Simulation summary

formula, symmetry, system, functional, remark, result
m-hafnium(IV) oxide, -, F_i–Sc_Hf, hybrid DFT (HSE06), Sc_Hf–F_i can rearrange into a lower defect, total magnetisation (charge state -2) 0 Bohr magnetons
hafnium zirconate (HfZrO4), Pc, "Y_Zr–Ga_Hf, ordered alloy phase", hybrid DFT (HSE06), the host may rearrange around Ga_Hf–Y_Zr(+1), total magnetisation (charge state +1) 1 Bohr magnetons
4H-SiC, P63mc, "vanadium (V, which isn't a vacancy) on Si's site next to a vacancy of C", hybrid DFT (HSE06), another spin is within 0.1 eV, total magnetisation (charge state 0) 1 Bohr magnetons
indium gallium zinc oxide (InGaZnO4), P2/m, "V_Zn–Al_Zn, ordered alloy phase", hybrid DFT (HSE06), the host may rearrange around Al_Zn–v_Zn(+2); a lower state of Al_Zn–v_Zn(+2) may be missing, total magnetisation (charge state +2) 1 Bohr magnetons